Calculated properties

rhombohedral Te$_{2}$TlTm (R-3m) (carriers: electrons) was studied in PBEsol, with HSE06's band energies, where its electron mobility along the highest-mobility axis (full matrix elements) equals 58 cm²/(V s), its electron mobility perpendicular to the c axis in a tetragonal, trigonal or hexagonal crystal equals 58 cm²/(V s), its electron mobility along the c axis of a tetragonal, trigonal or hexagonal crystal equals 39 cm²/(V s), its electron weighted mobility μ$_{w}$ equals 210 cm²/(V s), its τ$_{m}$ (electrons) equals 18 fs and its absolute value of the Seebeck coefficient S at n = 10¹⁸ cm⁻³ (n-type, same model) equals 560 μV K⁻¹.